Simulation summary

Crystal	Symmetry	Functional	Result
Li₈GeO₆	R3̄	rigid-ion Morse (force field)	cell volume V (hexagonal axes, Z = 3) 372.9 Å³
TiTa2N3	I4/mmm	rSCAN	cell volume V 123.7 Å³; number of atoms in the cell 12
In6Ga2Bi	C2/m	PBEsol	cell volume V 444.5 Å³; number of formula units Z 2; volume per atom 24.70 Å³
Ga₃P₂As	C222	GFN1-xTB (tight binding)	cell volume V 550.4 Å³; number of formula units Z 4; volume per atom 22.93 Å³
CsNaSi₆As₆	P2₁/m	r²SCAN	cell volume V 774.5 Å³; number of atoms in the cell 28
NaAuTe	P4/nmm	PET-OMAD-S (machine-learned potential)	cell volume V 146.7 Å³; number of formula units Z 2
La(CN₂)F	P2₁/m	r²SCAN	cell volume V 134.8 Å³; number of formula units Z 2; volume per atom 13.48 Å³
HgZn₄Te₅	R3m	PBEsol	cell volume V (hexagonal axes) 874.7 Å³; number of formula units Z 3; volume per atom 29.16 Å³